DFT results

Crystal; Symmetry; Theory; Remark; Result
α-vanadia; -; CHGNet 0.3.0 (machine-learned potential); -; cell volume V (Z = 2) 184.0 Å³
Cd3ZnS3Te; P3m1; r2SCAN; -; cell volume V (8 atoms) 208.9 Å³
CaGe2Se6Ti; R3, no. 146; r2SCAN; -; cell volume V (hexagonal axes, 30 atoms) 793.2 Å³
Rb2CuCl4 (rubidium tetrachlorocuprate(II)); Cmce, no. 64; r2SCAN+rVV10; -; "cell volume V 770.6 Å³; number of formula units Z 4"
CuAu2RhO4; P2/m; r2SCAN; -; "cell volume V (Z = 1) 98.56 Å³; volume per atom 12.32 Å³"
C3Si5; P3m1, no. 156; PBE; -; "cell volume V 94.13 Å³; number of atoms in the cell 8"
GaInO3; R-3, no. 148; LDA; -; cell volume V (hexagonal axes, Z = 6) 331.0 Å³
CoGeIrTi; I-4m2, no. 119; r2SCAN+rVV10; -; "cell volume V 105.5 Å³; number of formula units Z 2"
Sr2SnSe3; Imm2; r2SCAN+rVV10; -; "cell volume V 356.9 Å³; number of atoms in the cell 12"
Cl3CsLi2; I4/mmm, no. 139; r2SCAN+rVV10; -; "cell volume V 282.0 Å³; number of atoms in the cell 12; volume per atom 23.50 Å³"
CsRbTe; P4/nmm, no. 129; SevenNet-0 (machine-learned potential); -; cell volume V (6 atoms) 323.2 Å³
HfN6Re2; C2/m, no. 12; r2SCAN+rVV10; -; "cell volume V (Z = 2) 252.7 Å³; volume per atom 14.04 Å³"
CoPt; Pm-3m, no. 221; PET-OMat-S (machine-learned potential); -; "cell volume V 27.12 Å³; number of atoms in the cell 2"
GaBP2; P3m1; LDA; -; "cell volume V 61.19 Å³; number of formula units Z 1"
Al2In3N5; Cm, no. 8; PBEsol; -; "cell volume V 265.3 Å³; number of formula units Z 2"
ClF (chlorine monofluoride); P21/c, no. 14; r2SCAN+D3(BJ); doubtful; "cell volume V 147.3 Å³; number of formula units Z 4"
CrMnO2; C2/c, no. 15; r2SCAN; -; "cell volume V 169.0 Å³; number of atoms in the cell 16"
GeMgO5Sn; Amm2, no. 38; r2SCAN; -; "cell volume V 377.6 Å³; number of atoms in the cell 32; volume per atom 11.80 Å³"
HfO4Zr; P-4m2, no. 115; SevenNet-0 (machine-learned potential); -; "cell volume V 68.97 Å³; number of formula units Z 1; volume per atom 11.49 Å³"
NaNi4O5; R-3m, no. 166; r2SCAN; -; cell volume V (hexagonal axes, Z = 3) 280.5 Å³
L21 MnNi2Sn; -; r2SCAN+rVV10; -; "cell volume V (16 atoms) 215.6 Å³; volume per atom 13.48 Å³"
pyrite-type osmium diselenide; -; PBEsol; -; "cell volume V 209.9 Å³; number of formula units Z 4; volume per atom 17.49 Å³"
SrCuZnH; P4/nmm; r2SCAN; -; "cell volume V (Z = 2) 150.0 Å³; volume per atom 18.75 Å³"
Al4CoCr3; P4/mmm, no. 123; PET-OMat-S (machine-learned potential); -; "cell volume V 106.5 Å³; number of formula units Z 1"
AlMn4Ti; F-43m, no. 216; r2SCAN; -; cell volume V (Z = 4) 289.6 Å³
1T-VTe2; P-3m1; PBEsol; -; cell volume V (Z = 1) 71.55 Å³
PSnTe2Y4; Imma, no. 74; r2SCAN+rVV10; -; cell volume V (Z = 4) 889.9 Å³
KMnO2; Pmn21, no. 31; r2SCAN+rVV10; -; cell volume V (8 atoms) 104.6 Å³
In2Na2S6Si; Cc, no. 9; PBEsol; -; "cell volume V 1094 Å³; number of atoms in the cell 44"
HgCdSe2; P3m1; PET-OMAD-S+D3(BJ) (machine-learned potential); -; "cell volume V 110.2 Å³; number of formula units Z 1"
CuLiPd6Pt4; I4/mmm, no. 139; PBEsol; -; "cell volume V 338.8 Å³; number of atoms in the cell 24"
CoNb2Rh; C2/m, no. 12; r2SCAN; -; "cell volume V 238.4 Å³; number of formula units Z 4"